Computed values

r2SCAN run on tetragonal Ba2SrAg3 (No. 123) finished: resistivity times mean free path along worst axis = 17.5 ×10⁻¹⁶ Ω m²
r2SCAN run on orthorhombic Y2AuSe (No. 63) finished: resistivity times mean free path along worst axis = 65.6 ×10⁻¹⁶ Ω m²
r2SCAN run on monoclinic Ca2Pt2InSn3 (No. 8) finished: resistivity times mean free path along worst axis = 25.0 ×10⁻¹⁶ Ω m²
r2SCAN run on orthorhombic UCrC2 (No. 62) finished: resistivity times mean free path along worst axis = 59.8 ×10⁻¹⁶ Ω m²
r2SCAN run on tetragonal SrScPd2 (No. 123) finished: resistivity times mean free path along worst axis = 12.8 ×10⁻¹⁶ Ω m²
r2SCAN run on tetragonal CaPdAuGe (No. 129) finished: resistivity times mean free path along worst axis = 16.0 ×10⁻¹⁶ Ω m²
r2SCAN run on Ru3Ga2Ge (Cmmm) finished: resistivity times mean free path along worst axis = 9.98 ×10⁻¹⁶ Ω m²
r2SCAN run on orthorhombic Y2GaP (No. 63) finished: resistivity times mean free path along worst axis = 163 ×10⁻¹⁶ Ω m²
r2SCAN run on tetragonal Y2MgPd4Ge3 (No. 115) finished: resistivity times mean free path along worst axis = 26.3 ×10⁻¹⁶ Ω m²
r2SCAN run on monoclinic Zr2CoGa2 (No. 12) finished: resistivity times mean free path along worst axis = 42.6 ×10⁻¹⁶ Ω m²
r2SCAN run on trigonal La6Ag2Au (No. 164) finished: resistivity times mean free path along worst axis = 21.3 ×10⁻¹⁶ Ω m²
r2SCAN run on monoclinic La3Pd2Ge7 (No. 10) finished: resistivity times mean free path along worst axis = 40.5 ×10⁻¹⁶ Ω m²
r2SCAN run on Fe6AlSi (P4/mmm) finished: resistivity times mean free path along worst axis = 9.50 ×10⁻¹⁶ Ω m², spin polarisation of current = 70 %
r2SCAN run on tetragonal BaMnCoAs2 (No. 119) finished: resistivity times mean free path along worst axis = 174 ×10⁻¹⁶ Ω m²
r2SCAN run on orthorhombic ZrCu6Al6 (No. 71) finished: resistivity times mean free path along worst axis = 17.5 ×10⁻¹⁶ Ω m²
r2SCAN run on tetragonal BaPa4O10 (No. 139) finished: resistivity times mean free path along worst axis = 609 ×10⁻¹⁶ Ω m², spin polarisation of current = 57 %
r2SCAN run on orthorhombic SrAg2In5 (No. 71) finished: resistivity times mean free path along worst axis = 22.5 ×10⁻¹⁶ Ω m²
r2SCAN run on orthorhombic CoPd2Se2 (No. 72) finished: resistivity times mean free path along worst axis = 30.9 ×10⁻¹⁶ Ω m²
r2SCAN run on Mn5Si3 (I4/mcm) finished: resistivity times mean free path along worst axis = 25.5 ×10⁻¹⁶ Ω m²
r2SCAN run on monoclinic Mg2CuAgBi2 (No. 6) finished: resistivity times mean free path along worst axis = 48.8 ×10⁻¹⁶ Ω m²
r2SCAN run on orthorhombic Hf5ZrZn6 (No. 71) finished: resistivity times mean free path along worst axis = 40.1 ×10⁻¹⁶ Ω m²
r2SCAN run on monoclinic Sc4SiTe2Se (No. 10) finished: resistivity times mean free path along worst axis = 36.5 ×10⁻¹⁶ Ω m²
r2SCAN run on orthorhombic Ti4NbCo3 (No. 47) finished: resistivity times mean free path along worst axis = 13.9 ×10⁻¹⁶ Ω m², spin polarisation of current = 11 %
r2SCAN run on orthorhombic Sr6Pd2Pt (No. 58) finished: resistivity times mean free path along worst axis = 83.5 ×10⁻¹⁶ Ω m²